DFT results

1. gallium antimonide: LDA unit cell volume 222.2 Å³, number of formula units Z 4
2. ordered Mg$_{0.5}$Hg$_{0.5}$F$_{2}$ (P2$_{1}$/c, #14): r²SCAN unit cell volume 150.2 Å³, number of atoms in the cell 12, volume per atom 12.52 Å³
3. CsCl-type HoCd: r²SCAN unit cell volume 50.82 Å³, number of formula units Z 1
4. Ti$_{6}$C (P$\bar{3}$1m, #162): HSE06 unit cell volume (Z = 1) 109.4 Å³
5. BaCdPt$_{2}$O$_{6}$ (Amm2, #38): GGA-PBEsol unit cell volume 248.6 Å³, number of formula units Z 2
6. Li$_{2}$NiMn$_{2}$O$_{5}$ (Immm, #71): r2SCAN+U unit cell volume (20 atoms) 182.6 Å³
7. RbYS$_{2}$ (R3m, #160): HSE06 unit cell volume (hexagonal axes) 329.9 Å³, number of formula units Z 3, volume per atom 27.49 Å³
8. Pd$_{7}$Sn$_{3}$ (C2/m, #12): r²SCAN unit cell volume 330.2 Å³, number of atoms in the cell 20
9. stannite-type copper zinc germanium selenide: GGA-PBEsol unit cell volume (Z = 2) 342.4 Å³, volume per atom 21.40 Å³
10. In$_{3}$AlP$_{3}$Bi (Pm, #6): r²SCAN unit cell volume 216.6 Å³, number of atoms in the cell 8, volume per atom 27.08 Å³
11. Ca$_{5}$MgIr$_{2}$O$_{12}$ (P1, #1): GGA-PBEsol unit cell volume 263.3 Å³, number of atoms in the cell 20
12. indium trihydride (Pm$\bar{3}$m, #221): PET-OMat-S (machine-learned potential) unit cell volume 57.02 Å³, number of formula units Z 1
13. ReAlGe (I4mm): r²SCAN unit cell volume 85.32 Å³, number of formula units Z 2, volume per atom 14.22 Å³
14. Cs$_{2}$PaI$_{6}$ (Fm$\bar{3}$m, #225): r2SCAN+rVV10 unit cell volume (Z = 4) 1674 Å³, volume per atom 46.49 Å³
15. Ba$_{3}$Nb$_{6}$Si$_{4}$O$_{26}$ (P$\bar{6}$2m, #189): r²SCAN unit cell volume (Z = 1) 547.2 Å³, volume per atom 14.03 Å³
16. RbBaZn[B(OH)4]F4 (I-4): r²SCAN unit cell volume (Z = 2) 422.7 Å³
17. FeAlTiO$_{5}$ (C2/m, #12): r2SCAN+U unit cell volume 348.2 Å³, number of formula units Z 4
18. Co$_{3}$Ni$_{2}$Si$_{10}$ (C2/m, #12): GFN1-xTB (tight binding) unit cell volume (30 atoms) 421.5 Å³, volume per atom 14.05 Å³
19. Sn$_{3}$PbSeS$_{3}$ (Imma, #74): GGA-PBEsol unit cell volume 795.1 Å³, number of formula units Z 4, volume per atom 24.85 Å³
20. Zr$_{6}$Ga$_{2}$Al (P$\bar{6}$2m, #189): GGA-PBEsol unit cell volume 182.3 Å³, number of formula units Z 1
21. thallium hexafluoroantimonate (R$\bar{3}$m, #166): PET-OMat-S (machine-learned potential) unit cell volume (hexagonal axes) 439.8 Å³, number of atoms in the cell 24
22. Sc4C3 (I-43d): r²SCAN unit cell volume (Z = 4) 373.7 Å³, volume per atom 13.35 Å³
23. RhZnSb (F$\bar{4}$3m, #216): GGA-PBEsol unit cell volume 221.3 Å³, number of atoms in the cell 12, volume per atom 18.44 Å³
24. BaRu$_{2}$BGe$_{2}$ (P4/mmm, #123): r²SCAN unit cell volume 110.9 Å³, number of formula units Z 1